compound & symmetry & functional & result \\
\hline
GaZnON & Pmc21 & DFT (r2SCAN) & u_rms(O) along a at 298 K 0.071 Å; square root of the b-axis mean-square displacement of O at 298 K 0.071 Å; rms displacement of O along c at 298 K 0.075 Å; u_rms(N) along a at 298 K 0.072 Å; square root of the b-axis mean-square displacement of N at 298 K 0.072 Å; rms displacement of N along c at 298 K 0.071 Å \\
YCe3La4N8 & R-3m & DFT (r2SCAN) & rms displacement of La along c at 298 K 0.071 Å; r.m.s. amplitude of thermal vibration of La transverse to the c-axis at T = 298 K 0.069 Å; rms displacement of Ce along c at 298 K 0.065 Å; r.m.s. amplitude of thermal vibration of Ce transverse to the c-axis at T = 298 K 0.065 Å; rms displacement of Y along c at 298 K 0.068 Å; r.m.s. amplitude of thermal vibration of Y transverse to the c-axis at T = 298 K 0.069 Å \\
Ni3K2F8 & C2/m & r2SCAN+U & u_rms(F) along a at 298 K 0.120 Å; square root of the b-axis mean-square displacement of F at 298 K 0.116 Å; rms displacement of F along c at 298 K 0.116 Å \\
Lu2BaO4 & Pnma & DFT (r2SCAN) & u_rms(Ba) along a at 298 K 0.073 Å; square root of the b-axis mean-square displacement of Ba at 298 K 0.072 Å; rms displacement of Ba along c at 298 K 0.082 Å; u_rms(Lu) along a at 298 K 0.065 Å; square root of the b-axis mean-square displacement of Lu at 298 K 0.061 Å; rms displacement of Lu along c at 298 K 0.064 Å \\